{"compound": "Al2CuInO4", "space_group": "P-6m2, hexagonal", "method": "DFT-PBE", "unit cell volume [Å³]": 89.59, "number of atoms in the cell": 8}
{"compound": "antiperovskite AlCe3N", "method": "DFT (r2SCAN)", "volume of the unit cell (5 atoms) [Å³]": 118.5}
{"compound": "LiCuBeAl2S5", "space_group": "P21", "method": "DFT (r2SCAN)", "unit cell volume [Å³]": 718.8, "number of formula units Z": 4, "volume per atom [Å³]": 17.97}
{"compound": "Ta2Ac5O12", "space_group": "C2/m, monoclinic", "method": "DFT (r2SCAN)", "conventional cell volume (38 atoms) [Å³]": 646.4, "volume per atom [Å³]": 17.01}
{"compound": "AgCs2Sb", "space_group": "Cmcm, orthorhombic", "method": "DFT (r2SCAN)", "conventional cell volume (16 atoms) [Å³]": 680.3, "volume per atom [Å³]": 42.52}
{"compound": "Zr2LaNaO6", "space_group": "I-42m, tetragonal", "method": "DFT-PBE", "cell volume [Å³]": 275.9, "number of atoms in the cell": 20}
{"compound": "Cu2SnO2Te", "space_group": "Imm2", "method": "DFT-PBEsol", "remark": "doubtful: it relaxed to a cell whose proportions differ from the given one's by over 8%", "conventional cell volume (12 atoms) [Å³]": 197.7}
{"compound": "ZnYScAl", "space_group": "F-43m", "method": "SevenNet-0 (machine-learned potential)", "conventional cell volume (Z = 4) [Å³]": 340.5}
{"compound": "Hf2N2O", "space_group": "I4/mmm, tetragonal", "method": "WC", "unit cell volume (10 atoms) [Å³]": 171.4, "volume per atom [Å³]": 17.14}
{"compound": "HgZnSiS4", "space_group": "I-4", "method": "PET-OMAD-S (machine-learned potential)", "unit cell volume [Å³]": 294.9, "number of formula units Z": 2}
{"compound": "Be2BO3F", "space_group": "R32, rhombohedral", "method": "DFT-PBE", "unit cell volume (hexagonal axes) [Å³]": 218.8, "number of formula units Z": 3, "volume per atom [Å³]": 10.42}
{"compound": "antifluorite Na2Se", "space_group": "Fm-3m", "method": "DFT (LDA)", "unit cell volume [Å³]": 296.4, "number of atoms in the cell": 12}